Compound  Symmetry  Theory  Unit cell volume (Z = 4) [Å³]  Volume per atom [Å³]
BiBO3  P21/c  HSE06+D3  256.4  12.82